Compound  Space group  Functional  Remark  Formation energy [eV/atom]  expt.
CdF$_{8}$Hg$_{2}$Pb  I$\bar{4}$m2  r²SCAN  -  -2.07  -
Be$_{2}$GaN$_{4}$P  I$\bar{4}$2m  r²SCAN  -  -1.05  -
GaMn$_{3}$N  Pm$\bar{3}$m  r²SCAN  -  -0.41  -
AlFe$_{3}$Mn$_{4}$  Immm  r²SCAN  -  -0.06  -
Au$_{3}$Bi  Pmmn  r²SCAN  -  0.04  -
Fe$_{5}$Pt$_{4}$  I4/mmm  r²SCAN  -  -0.25  -
ZrTiSe2S2  P2/m  r2SCAN+D3(BJ)  -  -1.57  -
AsS$_{4}$Tl$_{3}$ fangite  -  B3LYP  it relaxed far from the starting structure  -0.40  -
monoclinic NbTe$_{2}$  -  OFR2  doubtful: it includes the strain energy of another functional's geometry  -0.52  -
AuBa$_{2}$N  R$\bar{3}$m  WC  -  -0.71  -
Cs8Fe2O7  P21/c  r2SCAN+U  -  -1.52  -
AgF$_{6}$Os  R$\bar{3}$  r²SCAN  -  -1.86  -
BCoNi$_{2}$  Pnma  r²SCAN  -  -0.16  -
KO$_{4}$Rb$_{2}$Re  I$\bar{4}$  r²SCAN  -  -1.82  -
Bi$_{2}$GaIn$_{3}$  Pmc2$_{1}$  r2SCAN+rVV10  -  0.07  -
Ga$_{7}$Ni$_{16}$Zr$_{6}$  Fm$\bar{3}$m  r²SCAN  -  -0.56  -
AgCl$_{6}$Cs$_{2}$I  I4/mmm  r2SCAN+rVV10  -  -1.25  -
MgTiN2  R-3m  WC  doubtful: it includes the strain energy of another functional's geometry  -1.44  -
BNi$_{2}$  I4/mcm  vdW-DF2  -  -0.09  formation enthalpy = -63.8 kJ/mol (tetragonal, 298 K)
Bi$_{2}$Sn$_{2}$Te$_{5}$  P$\bar{3}$m1  r2SCAN+rVV10  -  -0.26  -
AgAuTe$_{4}$  P2/c  LDA  doubtful: it includes the strain energy of another functional's geometry  -0.01  -
BaPtSb  I41md  r2SCAN+rVV10  -  -1.07  -
CmHPo  P$\bar{6}$m2  r²SCAN  -  -1.04  -
Al$_{4}$CoIrNi$_{2}$  Cm  r²SCAN  -  -0.75  -
La$_{3}$N$_{2}$Se  P$\bar{3}$m1  r²SCAN  -  -1.78  -
antifluorite K$_{2}$O  -  MS2  -  -1.03  formation enthalpy = -361.5 kJ/mol (298 K)
NiP$_{2}$V$_{3}$  Pmc2$_{1}$  r²SCAN  -  -0.80  -
Co$_{3}$CrO$_{8}$  C2/m  r2SCAN+U+rVV10  -  -1.04  -
FrNa2BS3  Pmmn  r2SCAN+rVV10  -  -1.17  -
GaNiZr  P$\bar{6}$2m  r2SCAN+rVV10  -  -0.70  -
Bi$_{4}$Rh  Im$\bar{3}$m  r²SCAN  -  0.18  -
In2STeSe  Cc  PET-OMAD-S+D3(BJ) (machine-learned potential)  -  -0.40  -